Calculated properties

Compound & Space group & Theory & Result \\
\hline
W3GeV5 & Fmm2 & SevenNet-0 (machine-learned potential) & volume of the unit cell 518.5 Å³; number of formula units Z 4; volume per atom 14.40 Å³ \\
monoclinic BaCO₃ & - & DFT (r2SCAN) & unit cell volume (10 atoms) 156.8 Å³; volume per atom 15.68 Å³ \\